Ca3Pb5Br16 (Cm); r2SCAN+rVV10; formation energy from the elements: -1.49 eV per atom
Sc3HfNi8 (R3m); DFT (r2SCAN); average Bader volume of Sc: 10.6 Å^3; average Bader volume of Hf: 14.2 Å^3; average Bader volume of Ni: 14.3 Å^3
MoO2(100) (P4_2/mnm)/AgTaF6(102) (P4_2/mcm) Schottky contact; r2SCAN+rVV10 with HSE06 band edges (remark: this method failed a lab check: a barrier's change between two metals on one substrate); φ_Bn: 2.81 eV; φ_Bp: 2.39 eV
Ca3YRhO6 (R-3c); DFT (r2SCAN); mean on-site interatomic force constant (IFC) for Ca: 109 N/m; mean on-site interatomic force constant (IFC) for Y: 302 N/m; mean on-site interatomic force constant (IFC) for Rh: 544 N/m; mean on-site interatomic force constant (IFC) for O: 165 N/m
ordered Ga0.25Al0.75N (Pm), Fe replacing Ga; r2SCAN with HSE06 band edges; number of unpaired electrons in the +2 charge state: 3; number of unpaired electrons in the +1 charge state: 4; number of unpaired electrons in the 0 charge state: 5; number of unpaired electrons in the -1 charge state: 4
Ti2CdC MAX phase; DFT (r2SCAN); mean vibrational wavenumber of the Ti sublattice: 269 cm^-1; mean vibrational wavenumber of the Cd sublattice: 96 cm^-1; mean vibrational wavenumber of the C sublattice: 585 cm^-1
La3Ag9Au2 (Immm); DFT (r2SCAN); width of the hyperbolic frequency range: 0.00 eV; mean imaginary dielectric constant ε₂ due to interband transitions at wavelengths of 800 to 2500 nm: 40
HP-CsB5O8; r2SCAN with spin–orbit coupling; valence-band spin splitting: 0.00 meV; valence-band spin-splitting coefficient α: 0.00 eV Å; spin-splitting energy ΔE (CB): 0.00 meV; CB spin-splitting coefficient α: 0.00 eV Å
La3YS6 (R-3), at 300 K; r2SCAN+rVV10; 50% thermal conductivity accumulation frequency at 100 nm grain size: 51 cm^-1; 90% thermal conductivity accumulation frequency at 100 nm grain size: 117 cm^-1
a-S24Sb38Se14Te24; r2SCAN+rVV10 (remark: a learned potential made the glass); average Z*(S): -2.60 e; average Z*(Sb): 3.56 e; average Z*(Se): -2.36 e; average Z*(Te): -1.72 e
quartz (SiO2) (P3_221), defect pair of Hf replacing Si and F replacing O; hybrid DFT (HSE06) (remark: shallow levels aren't counted); highest thermodynamically stable charge state: 1 e; lowest stable net charge: -1 e
PdNiGe (P4/nmm), +0.75% biaxial strain in the (110) plane; HSE12s; DOS near E_F (about ±0.2 eV): 0.132 states/eV per atom; E_strained − E_unstrained: 1.583 meV/atom; average in-plane stress (tensile positive): 2.482 GPa
TaSbF10 (P-1); r2SCAN+rVV10; n(Ta 5d) per atom summed over filled states: 2.0; occupied Ta 5d band centre relative to the VBM: -3.12 eV; n(Sb 5s) per atom summed over filled states: 0.6; occupied Sb 5s band centre relative to the VBM: -6.95 eV; n(Sb 5p) per atom summed over filled states: 0.8; occupied Sb 5p band centre relative to the VBM: -3.52 eV
(110)-oriented chalcopyrite CuInS2 surface; r2SCAN+rVV10; surface ionization energy: 5.22 eV; vs experiment: CuInS2 (I-42d): surface ionisation energy = 5.05 eV
HfSiTe (P4/nmm); r2SCAN with spin–orbit coupling (remark: The undoped crystal's own electrons and holes change the coefficient by 10 μV/K or more up to 10²¹ per cm³ at 300 K, up to 10²¹ at 600 K and up to 10²¹ at 900 K, and the second set's often at heavier doping and lower temperature too. Those values, of which some even have their sign reversed, hang on the overlap, and on giving electrons and holes the same relaxation time. r2SCAN can close a real gap. HSE06 gives these bands no gap); intrinsic Seebeck coefficient along the a axis at 900 K: -3 μV K⁻¹; Seebeck coefficient along c at zero doping and T = 300 K: -11 μV K⁻¹; Seebeck coefficient along c at zero doping and T = 600 K: -20 μV K⁻¹; Seebeck coefficient along c at zero doping and T = 900 K: -22 μV K⁻¹
SrCu3Sn2 (C2/m); DFT (r2SCAN); ε_1 at 633 nm: -0.15; dielectric loss factor ε″ at 633 nm wavelength: 14
In3Ga2As2Bi3 (R3m); DFT-PBEsol; arithmetic mean of the Voigt and Reuss shear moduli: 18.45 GPa; E_VRH: 48.63 GPa; C11: 71.44 GPa; C12: 34.61 GPa; C13: 27.54 GPa; C33: 77.97 GPa
Au7GaGe2 (Cmmm); DFT (r2SCAN); density of states at the Fermi level with spin-orbit coupling: 0.32 per eV per atom
Ni3Ge2 (Pmma); DFT (r2SCAN); modulus of rigidity (G): 82.9 GPa; Young's modulus of elasticity: 215 GPa; Poisson's ratio σ: 0.30; density: 8.53 g cm⁻³; inverse volume compressibility: 175 GPa; Ranganathan–Ostoja-Starzewski anisotropy index: 0.15
Sr3Ni2Sn3 (C2/m); DFT (r2SCAN); bulk modulus B_0: 41 GPa
C9H8CuN4O3 (P-1); r2SCAN+rVV10; V/N: 10.4 Å³ per atom
MgGa2Te3Se (P1); DFT-PBEsol; formation energy from the elements: -0.51 eV per atom
ScIrZn2 (Pmmn); DFT (r2SCAN) (remark: metallic, and in good metals electrons carry most of the heat); K/G: 3.60; longitudinal sound velocity v_L: 4.32 km s⁻¹; transverse acoustic velocity: 1.95 km s⁻¹; average sound velocity: 2.20 km s⁻¹; Debye temperature (Θ_D): 264 K; minimum phonon thermal conductivity: 0.74 W/m-K
Y3Co2Sn4 (C2/m); DFT (r2SCAN); mean local plus induced spin moment per Co atom: 1.37 μ_B
Rb3USb3Se8 (R-3m); r2SCAN+rVV10; net spin moment: 0.00 μB/atom
Hg2Cd3SeS4 (I-4m2); r2SCAN with spin–orbit coupling (remark: The undoped crystal's own electrons and holes change the coefficient by 10 μV/K or more up to 10¹⁸ per cm³ at 600 K and up to 10¹⁹ at 900 K, and the second set's often at heavier doping and lower temperature too. Those values, of which some even have their sign reversed, hang on the gap, and on giving electrons and holes the same relaxation time. r2SCAN usually makes a gap too narrow); intrinsic a-axis conductivity per unit relaxation time (σ_a/τ) at room temperature: 0.00012 ×10¹⁸ per Ω m s; intrinsic a-axis conductivity per unit relaxation time (σ_a/τ) at T = 600 K: 0.044 ×10¹⁸ per Ω m s; intrinsic a-axis conductivity per unit relaxation time (σ_a/τ) at T = 900 K: 0.36 ×10¹⁸ per Ω m s; σ_cc/τ at zero doping and T = 300 K: 9.7e-05 ×10¹⁸ per Ω m s; σ_cc/τ at zero doping and T = 600 K: 0.034 ×10¹⁸ per Ω m s; σ_cc/τ at zero doping and T = 900 K: 0.28 ×10¹⁸ per Ω m s
FePt2Au (P4/mmm), (110) surface, 5.9 Å film; DFT-PBEsol; WF: 5.33 eV
GdCuSn (P6_3mc); DFT (r2SCAN); principal EFG component V_zz at the Gd site: -3.01 ×10²¹ V/m²; EFG asymmetry parameter η at the Gd site: 0.00; magnitude of the Gd quadrupole coupling constant: 92.6 MHz; highest NQR transition frequency for Gd: 46.3 MHz; principal EFG component V_zz at the Cu site: 0.80 ×10²¹ V/m²; EFG asymmetry parameter η at the Cu site: 0.08
(11-1)-oriented ZrBr2 surface (P-1); r2SCAN+rVV10; γ_surf: 0.28 J/m2
R-3m RbHoO2(10-14) on C2/c LaNbO4(22-1); r2SCAN+rVV10; work of separation: 1.22 J/m2; shortest interatomic distance across the interface: 2.32 Å; interface dipole: -2.41 eV
InAl2Br8 (C2/m); r2SCAN+rVV10; E_hull: 66 meV/atom; atomization energy per atom: 3.10 eV per atom; density: 3.74 g cm⁻³
Sr2MgPt (Cmcm); DFT (r2SCAN); n(Pt 5d) per atom summed over filled states: 9.6; centroid of the occupied Pt 5d PDOS (E_F = 0): -3.04 eV